Simulation summary

Calculations on monoclinic Bi3O4Cl [No. 15] with r²SCAN yield a net moment of 0.0 μB/atom.
Calculations on cubic Ti-Pd-Zn compound TiPdZn2 [No. 225] (+2.4% axial strain along [110] at fixed cross-section) with LAK yield a density of states within about 0.2 eV of the Fermi level of 0.472 states/eV per atom and a mean Fermi velocity of 3.211 10⁵ m/s.